When LaRh(010) deposited on PtP2(100) is calculated with r2SCAN+rVV10, the shortest nearest-neighbour distance across the interface is 2.38 Å and the interface dipole potential is -2.68 eV.
We ran r2SCAN+DMFT at 600 K with a fixed double counting, paramagnetic on MoFeSi (molybdenum iron silicide) in #62 (double counting: fixed, bands: r2scan, kelvin: 600) and found that its DMFT spectral gap in the paramagnetic state is 0.0 eV, its DMFT mass enhancement is 1.30, its largest persistent on-site moment along one axis in the paramagnetic DMFT solution is 0.20 Bohr magnetons and its largest single-axis instantaneous local moment from dynamical mean-field theory is 1.73 Bohr magnetons.
We ran r2SCAN with HSE06 band edges on N on O's site in LiC2O2 in C2/m (site 4h at 0 0.26 0.5, in the growth that favours it most) and found that its formation energy with the Fermi level at midgap is 2.48 eV.
When Mo on As's site in AgAsTeO6 in P-31c is calculated with HSE06, the (0/1+) level relative to the valence band maximum is 0.66 eV and the (0/1+) level's depth below the conduction band minimum is 1.44 eV.